Calculated properties

r²SCAN run on Ba2Al9 (R-3c) finished: magnetization M = 0.00 Bohr magnetons per atom
r²SCAN run on PdV4Se8 (F-43m, no. 216) finished: magnetization M = 0.52 Bohr magnetons per atom
r2SCAN+rVV10 run on CsKEu2Bi2 (P4mm, no. 99) finished: magnetization M = 2.33 Bohr magnetons per atom
r²SCAN run on GaSi22O44(AsO4) (C2, no. 5) finished: magnetization M = 0.00 Bohr magnetons per atom
r²SCAN run on Fe2Co3Ni4(001) slab (C2/m, no. 12), 10.5 Å thick film finished: magnetization M = 1.58 Bohr magnetons per atom
r²SCAN run on Co5RhAl6 (Cmmm) finished: magnetization M = 0.00 Bohr magnetons per atom
r2SCAN+U+rVV10 run on Rb3VBr7 (Cm, no. 8) finished: magnetization M = 0.09 Bohr magnetons per atom
r²SCAN run on LaNi3Si (P4mm, no. 99) finished: magnetization M = 0.11 Bohr magnetons per atom
r2SCAN+rVV10 run on VSbP (Pmma, no. 51) (remark: the magnetic order is undecided) finished: magnetization M = 0.18 Bohr magnetons per atom
r²SCAN run on ordered Sc3Zr0.5Ti0.5 (Pmm2, no. 25) finished: magnetization M = 0.38 Bohr magnetons per atom
r2SCAN+rVV10 run on ZnSc2O4 (Fd-3m) finished: magnetization M = 0.00 Bohr magnetons per atom
r2SCAN+U run on aluminium molybdate (Pbcn, no. 60) finished: magnetization M = 0.00 Bohr magnetons per atom